Calculated properties

crystal & symmetry & functional & result \\
\hline
VFeTl$_{2}$F$_{6}$ & Immm & r2SCAN+U & conventional cell volume 293.6 Å³; number of atoms in the cell 20 \\
TeBr2F2 & Fmm2 & r²SCAN & unit cell volume (Z = 4) 569.0 Å³ \\
Ga$_{2}$Sc$_{3}$N$_{5}$ & I4/mmm & PBEsol & unit cell volume 210.5 Å³; number of atoms in the cell 20 \\
Sn$_{2}$NpNa$_{3}$Te$_{6}$ & C2/m & r2SCAN+rVV10 & unit-cell volume 755.3 Å³; number of formula units Z 2 \\
Ga$_{5}$Mn$_{2}$ & P4/mbm & r²SCAN & cell volume 207.9 Å³; number of atoms in the cell 14; volume per atom 14.85 Å³ \\
PtSi & Pm$\bar{3}$m & PBE & conventional cell volume (Z = 1) 29.17 Å³ \\
NaC$_{6}$ & R3m & r²SCAN & volume of the conventional unit cell (hexagonal axes, 63 atoms) 669.7 Å³; volume per atom 10.63 Å³ \\
Pb$_{5}$In$_{2}$Zr$_{2}$C & R$\bar{3}$m & r²SCAN & unit cell volume (hexagonal axes, 30 atoms) 751.2 Å³; volume per atom 25.04 Å³ \\